NaLi2Ta3O6 (Cm) by GAM -> volume 10.5 Å³/atom